Computed values

r²SCAN+D3(BJ)-ATM run on In3GaSeS3 (Pm, No. 6), neutral In vacancy (next to 1 In, 2 S and 1 Se), periodic cell with 32 atoms (remark: doubtful: it relaxed to a cell whose proportions differ from the given one's by over 8%) finished: calculated largest energy gap near the Fermi level = 0.614 eV, calculated E_LUMO − E_HOMO = 0.456 eV
DFT-r2SCAN run on ScInO3 (R-3, No. 148) finished: compression modulus = 183 GPa
HSE06+D3 run on HgCdTe2 (Pbam, No. 55) finished: formation energy from the elements = -0.31 eV/atom
DFT-r2SCAN run on Ca7IrN6 (Ibam, No. 72) finished: vibrational free energy at 50 K = 53 meV atom⁻¹, vibrational free energy at 100 K = 52 meV atom⁻¹, vibrational free energy at 200 K = 41 meV atom⁻¹, vibrational free energy at 298 K = 22 meV atom⁻¹, vibrational free energy at 600 K = -75 meV atom⁻¹, vibrational free energy at 1000 K = -262 meV atom⁻¹
Eliashberg theory (on r²SCAN's linear response, with PBEsol's spin-orbit correction) run on TiTaCN (P4/mmm, No. 123), spin-orbit: if heavy finished: ξ0 (clean limit, r2SCAN + any SOC correction) = 39 nm, r2SCAN Fermi-surface spread of the superconducting gap Δk, including any spin-orbit correction = 32 %, electron–phonon coupling constant times mean square phonon energy (r2SCAN, including any spin–orbit correction) = 1232 meV²
r²SCAN+U run on MgNiF4 (I41md, No. 109) (remark: without LO-TO splitting) finished: highest phonon wavenumber at q = 0 (without LO–TO splitting) = 534 cm⁻¹
r²SCAN with HSE06 band edges run on BaPdSc2Se4 (Cmcm, No. 63), Sc vacancy, at the chemical potential limit most favorable to the defect (remark: further charges may be stable) finished: defect formation energy ΔHD,q (q = -3, EF = EV) = 1.49 eV
DFT-r2SCAN run on ScInGaAl (Pmmm, No. 47) finished: volume per atom = 18.8 Å3/atom